Calculated properties

## Mo3Rh2Co [P-6m2]
PET-OMat-S (machine-learned potential) results
unit cell volume (6 atoms): 85.58 Å³
volume per atom: 14.26 Å³

## LaCu2Sn3 [P6/mmm]
HSEsol results
unit cell volume (Z = 1): 132.3 Å³